Calculated properties

| Formula | Symmetry | Functional | Reflection dip wavelength λ<sub>dip</sub> [nm] | Reflectivity at the dip wavelength [%] |
|---|---|---|---|---|
| Sc4ZrIn3 | I4/mmm | r²SCAN | 410 | 42 |
| Y<sub>4</sub>RuGe<sub>8</sub> | Pmm2, orthorhombic | r²SCAN | 460 | 44 |
| Sc<sub>4</sub>Ru<sub>2</sub>PtIn | R-3m, rhombohedral | r²SCAN | 460 | 39 |
| TiPd<sub>3</sub>Al | Cmcm, orthorhombic | r²SCAN | 460 | 46 |
| SrPt<sub>2</sub>Ge | Pnma, orthorhombic | r²SCAN | 650 | 46 |
| Ag3Au5 | Pmm2 | r²SCAN | 460 | 39 |
| Sc<sub>3</sub>Ni<sub>2</sub>Rh | P4/mmm, tetragonal | r²SCAN | 510 | 31 |
| SiTe | P-3m1, trigonal | r2SCAN+rVV10 | 410 | 42 |
| Ag<sub>2</sub>SbS<sub>3</sub> | Immm, orthorhombic | r²SCAN | 740 | 32 |
| Ni6In2AlSn3 | Pmm2 | r²SCAN | 420 | 36 |
| SrIrP | P2<sub>1</sub>3, cubic | r²SCAN | 650 | 40 |
| VCr<sub>2</sub>Mn | Immm, orthorhombic | r²SCAN | 500 | 52 |
| SrCaAg<sub>4</sub> | Imm2, orthorhombic | r²SCAN | 720 | 63 |
| ScZr<sub>2</sub>Ru | P4mm, tetragonal | r²SCAN | 540 | 47 |
| SrPdCuAs<sub>2</sub> | P4/nmm, tetragonal | r²SCAN | 450 | 25 |
| MgRhAgIn | F-43m | r²SCAN | 470 | 31 |
| ZrAsTe | Immm, orthorhombic | r²SCAN | 550 | 39 |
| Y<sub>3</sub>MgPd<sub>8</sub> | R3m, rhombohedral | r²SCAN | 740 | 54 |